| Crystal | Space group | Method | Average interband dielectric loss factor ε″ over the 800–2500 nm band |
|---|---|---|---|
| Pd4Pt4Ga | I4/mmm | r²SCAN | 56 |